First-principles data

Formula & Space group & System & Theory & Result \\
\hline
Cu$_3$In intermetallic & P6$_3$/mmc & - & r2SCAN meta-GGA & distance to the convex hull 21 meV atom⁻¹; cohesive energy per atom 3.53 eV/atom; N(E$_F$) 0.32 per eV per atom; unrenormalized Sommerfeld coefficient γ$_0$ 3.00 mJ/(mol K²); crystallographic density D$_x$ 9.16 g/cm³ \\
Ag$_2$Ga$_5$ intermetallic & R$\bar{3}$m & - & r2SCAN meta-GGA & distance to the convex hull 168 meV atom⁻¹; cohesive energy per atom 2.69 eV/atom; N(E$_F$) 0.34 per eV per atom; unrenormalized Sommerfeld coefficient γ$_0$ 5.67 mJ/(mol K²); crystallographic density D$_x$ 7.49 g/cm³ \\
Nb3C2 & R-3c & - & r2SCAN meta-GGA & distance to the convex hull 41 meV atom⁻¹; cohesive energy per atom 7.52 eV/atom; N(E$_F$) 0.55 per eV per atom; unrenormalized Sommerfeld coefficient γ$_0$ 6.55 mJ/(mol K²); crystallographic density D$_x$ 7.73 g/cm³ \\
PbBiOsO$_6$ (lead bismuth osmium oxide) & P$\bar{3}$1c & - & r2SCAN meta-GGA & distance to the convex hull 39 meV atom⁻¹; cohesive energy per atom 4.51 eV/atom; N(E$_F$) 0.32 per eV per atom; unrenormalized Sommerfeld coefficient γ$_0$ 6.84 mJ/(mol K²); crystallographic density D$_x$ 8.66 g/cm³; ΔE$_f$ with SOC -1.060 eV/atom \\
Ba$_2$Ni(OH)$_6$ & P2$_1$/c & - & r2SCAN+U & phonon entropy at 50 K 27 J/(mol K); phonon entropy at 100 K 81 J/(mol K); phonon entropy at 200 K 189 J/(mol K); phonon entropy at 298 K 278 J/(mol K); phonon entropy at 600 K 468 J/(mol K); phonon entropy at 1000 K 626 J/(mol K) \\
ZnPt3O6 & Cmmm & element: Zn & r2SCAN, harmonic, at constant volume & C$_V$(298 K) from r2SCAN harmonic phonons 182 J/(mol K) \\
ZrTa$_2$B$_4$ (zirconium tantalum boride) & Immm & - & r2SCAN, harmonic, at constant volume & C$_V$(298 K) from r2SCAN harmonic phonons 121.8 J/(mol K) \\
Zr$_3$NbC$_4$ (zirconium niobium carbide) & R$\bar{3}$m & - & r2SCAN, harmonic, at constant volume & C$_V$(298 K) from r2SCAN harmonic phonons 149.6 J/(mol K) \\